Crystal & Symmetry & Method & Result \\
\hline
Zn₃Cu₂V & P4/mmm & r²SCAN & cell volume V 77.58 Å³; number of atoms in the cell 6 \\
LaPt2Sb2 & P4/nmm & r²SCAN & cell volume V 230.4 Å³; number of atoms in the cell 10; volume per atom 23.04 Å³ \\
Zn2SeS & P-4m2 & HSE06+D3 & cell volume V 82.64 Å³; number of atoms in the cell 4 \\
barium manganate(V) & R-3m & GGA-PBEsol & cell volume V (hexagonal axes, 39 atoms) 589.1 Å³ \\